{"formula": "La6BiSbSe6", "sg": "Cm", "xc": "MACE-MPA-0 (machine-learned potential)", "cell volume V (Z = 2) [Å³]": 1025}
{"formula": "SrCaGaSbO6", "sg": "R3", "xc": "r2SCAN", "cell volume V (hexagonal axes, Z = 3) [Å³]": 356.1}
{"formula": "Al3BC", "sg": "P63/mmc", "xc": "r2SCAN", "cell volume V [Å³]": 120.8, "number of formula units Z": 2, "volume per atom [Å³]": 12.08}
{"formula": "MgPtCuGa", "sg": "F-43m", "xc": "optPBE-vdW", "cell volume V [Å³]": 241.7, "number of atoms in the cell": 16, "volume per atom [Å³]": 15.11}
{"formula": "SrPbAl4O8", "sg": "Pmn21", "xc": "r2SCAN", "cell volume V [Å³]": 391.7, "number of formula units Z": 2}
{"formula": "MgLaNi2Bi2", "sg": "P-3m1", "xc": "r2SCAN", "cell volume V [Å³]": 129.4, "number of formula units Z": 1}
{"formula": "ZnTaNbO6", "sg": "P-31c", "xc": "r2SCAN", "cell volume V (18 atoms) [Å³]": 207.9}
{"formula": "Tl8Ga", "sg": "C2/m", "xc": "PBEsol", "cell volume V (18 atoms) [Å³]": 495.1, "volume per atom [Å³]": 27.51}